{"formula": "ordered BeSiAs1.5P0.5", "sg": "No. 5", "xc": "r²SCAN", "mean linear thermal expansion (100 K) [ppm/K]": 0.9, "mean linear thermal expansion (200 K) [ppm/K]": 3.5, "mean linear thermal expansion (300 K) [ppm/K]": 5.1, "mean linear thermal expansion (400 K) [ppm/K]": 6.0, "mean linear thermal expansion (500 K) [ppm/K]": 6.4, "mean linear thermal expansion (700 K) [ppm/K]": 6.8}
{"formula": "CoAsO4", "sg": "No. 12", "case": "(100) biaxial strain, ε = +1.2%", "xc": "rVV10", "energy relative to the unstrained cell [meV/atom]": 4.246, "mean in-plane stress, positive in tension [GPa]": 5.209}
{"formula": "LaAg2In3", "sg": "No. 71", "xc": "r²SCAN", "states at the Fermi level per eV per atom of its element (La 5d)": 0.81, "states at the Fermi level per eV per atom of its element (La 4f)": 0.10, "states at the Fermi level per eV per atom of its element (Ag 4d)": 0.051, "states at the Fermi level per eV per atom of its element (In 5s)": 0.042, "states at the Fermi level per eV per atom of its element (In 5p)": 0.38}
{"formula": "Cs2HgSe2", "sg": "No. 55", "xc": "r²SCAN+rVV10", "nearest neighbours (Hg–Se) [Å]": 2.43, "nearest neighbours (Cs–Se) [Å]": 3.67}
{"formula": "C6H8N10S2Zn", "sg": "P-1", "xc": "r²SCAN+rVV10", "elastic constant (C11) [GPa]": 18.3, "elastic constant (C12) [GPa]": 10.3, "elastic constant (C13) [GPa]": 12.7, "elastic constant (C22) [GPa]": 24.8, "elastic constant (C23) [GPa]": 10.0, "elastic constant (C33) [GPa]": 29.3}
{"formula": "In0.8125Ga0.1875As/In0.6875Al0.3125As on In0.625Al0.375As(001)", "xc": "HSE06 + spin-orbit coupling", "electron barrier from the first layer into the second [eV]": 0.390, "hole barrier from the first layer into the second [eV]": 0.188, "calculated first layer's gap [eV]": 0.412, "calculated second layer's gap [eV]": 0.990}
{"formula": "Ni7Ir", "sg": "No. 225", "xc": "r²SCAN", "site moments (Ir) [μB]": 0.62}
{"formula": "ordered Mg0.4Cd0.6Se0.4Te0.6", "sg": "No. 44", "case": "under 2 GPa pressure", "xc": "LDA", "calculated smallest direct gap [eV]": 0.951}
{"formula": "Zr2PtSi2", "sg": "No. 71", "xc": "GGA-PBEsol", "volume [Å³ per atom]": 17}
{"formula": "YZr3", "sg": "No. 63", "xc": "r²SCAN", "shear modulus [GPa]": 42.8, "Young's modulus [GPa]": 108, "Poisson ratio": 0.27, "density [g/cm³]": 5.94, "hydrostatic bulk modulus [GPa]": 77.6, "universal anisotropy index": 0.07}
{"formula": "CsVN2", "sg": "Fd-3m", "xc": "HSE", "calculated least direct gap [eV]": 1.28}
{"formula": "Hf2ZrN4", "sg": "No. 63", "xc": "r²SCAN + spin-orbit coupling", "remark": "The undoped crystal's own electrons and holes change the coefficient by 10 μV/K or more up to 10¹⁸ per cm³ at 300 K, up to 10¹⁹ at 600 K and up to 10²⁰ at 900 K, and the second set's often at heavier doping and lower temperature too. Those values, of which some even have their sign reversed, hang on the gap, and on giving electrons and holes the same relaxation time. r2SCAN usually makes a gap too narrow. HSE06 gives these bands a gap of 0.72 eV", "undoped Seebeck coefficient (300 K) [μV/K]": -173, "undoped Seebeck coefficient (600 K) [μV/K]": -83, "undoped Seebeck coefficient (900 K) [μV/K]": -55}
{"formula": "Sr2MnNpS6", "sg": "P21/c", "xc": "r²SCAN", "formation energy [eV per atom]": -1.7}
{"formula": "NaScPd6", "sg": "No. 123", "xc": "r²SCAN", "net magnetic moment [μB per atom]": 0.0}
{"formula": "HfNiPd", "sg": "No. 107", "xc": "r²SCAN", "remark": "metallic, and in good metals electrons carry most of the heat", "bulk over shear modulus": 4.66, "longitudinal sound speed [km/s]": 4.21, "transverse sound speed [km/s]": 1.72, "mean sound speed [km/s]": 1.95, "Debye temperature [K]": 233, "minimum lattice thermal conductivity [W/(m K)]": 0.69}
{"formula": "RbMnAlTe3", "sg": "Cmcm", "xc": "r²SCAN+rVV10", "quadrupole coupling size (Mn) [MHz]": 29.7, "highest NQR line (Mn) [MHz]": 8.90, "field gradient Vzz (Al) [×10²¹ V/m²]": -1.65, "field gradient's asymmetry (Al)": 0.75, "quadrupole coupling size (Al) [MHz]": 5.87, "highest NQR line (Al) [MHz]": 1.62}
{"formula": "Sr5(BO3)3Cl", "sg": "No. 20", "xc": "r²SCAN", "remark": "signs depend on the cell's orientation", "Pockels coefficient (r41) [pm/V]": 0.26, "Pockels coefficient (r52) [pm/V]": 0.15, "Pockels coefficient (r63) [pm/V]": 0.08}
{"formula": "CuFeF6", "sg": "No. 148", "case": "600 K", "xc": "r²SCAN+U", "frequency below which heat is carried (50%) [cm-1]": 85, "frequency below which heat is carried (90%) [cm-1]": 306}
{"formula": "BaPd3Si", "sg": "No. 74", "xc": "r²SCAN", "states at the Fermi level per eV per atom of its element (Ba 5d)": 0.25, "states at the Fermi level per eV per atom of its element (Pd 4d)": 0.23, "states at the Fermi level per eV per atom of its element (Si 3p)": 0.75}
{"formula": "La2MnZnC", "sg": "No. 123", "xc": "r²SCAN", "field gradient Vzz (C) [×10²¹ V/m²]": -1.59, "field gradient's asymmetry (C)": 0.00}
{"formula": "Li4BiNiO6", "sg": "No. 5", "xc": "r²SCAN+U", "sizes of spin moments (with spin-orbit coupling, Ni) [μB]": 0.98}
{"formula": "CaGa2O4", "sg": "No. 57", "xc": "r²SCAN", "elastic constant (C11) [GPa]": 86.1, "elastic constant (C12) [GPa]": 19.5, "elastic constant (C13) [GPa]": 58.1, "elastic constant (C22) [GPa]": 220, "elastic constant (C23) [GPa]": 86.8, "elastic constant (C33) [GPa]": 293}
{"formula": "MnFeB3", "sg": "No. 63", "xc": "r²SCAN", "volume [Å³ per atom]": 8}
{"formula": "AgP15", "sg": "No. 2", "case": "point defect Ir_P", "xc": "r²SCAN+rVV10, against HSE06's band edges", "defect's acceptor level, above the valence-band top [eV]": 1.15, "defect's deepest level, from the nearer band edge [eV]": 0.50, "peak of the defect's emission [eV]": 1.04, "defect's classical barrier to capture [eV]": 2.53}
{"formula": "PbMg4SSe4", "sg": "No. 160", "xc": "HSE", "calculated band gap [eV]": 1.9}
{"formula": "ordered Sn0.5Si0.5S2", "sg": "No. 82", "xc": "r²SCAN", "bulk modulus [GPa]": 21}
{"formula": "NbMnRuGa", "sg": "No. 216", "case": "under biaxial strain of -4.5% in the (001) plane, other dimensions fixed", "xc": "r²SCAN+rVV10", "density of states within about 0.2 eV of the Fermi level [states/eV per atom]": 0.707, "mean Fermi velocity [10⁵ m/s]": 2.249, "spin polarisation near the Fermi level [%]": -92.87, "largest spin moment on one atom [μB]": 1.129, "energy relative to the unstrained cell [meV/atom]": 96.85, "mean in-plane stress, positive in tension [GPa]": -27.48}
{"formula": "BaSiN2", "sg": "Cmce", "case": "Ba and Si on each other's sites, charge: 0", "xc": "r²SCAN", "remark": "ends as another defect, in which an exchanged atom lies far from the site that it was given", "energy to exchange two nearby atoms [eV]": 9.39}
{"formula": "Si3N4 (10-10) [P31c] with a MoS2 (0001) [R3m] overlayer", "xc": "r²SCAN+rVV10", "work of separation [J/m²]": 0.66, "shortest distance across [Å]": 2.31, "interface dipole [eV]": -0.93}
{"formula": "NbS2", "sg": "No. 166", "xc": "LDA (VWN)", "density of states within about 0.2 eV of the Fermi level [states/eV per atom]": 0.633, "mean Fermi velocity [10⁵ m/s]": 4.213}
{"formula": "Hf2PtSSe5", "sg": "No. 156", "xc": "r²SCAN", "remark": "doubtful: it includes the strain energy of another functional's geometry", "formation energy [eV per atom]": -1.2}
{"formula": "PbSi4C", "sg": "Imm2", "xc": "HSE", "lowest optical phonon at the zone centre (negative if imaginary) [cm⁻¹]": 64.28}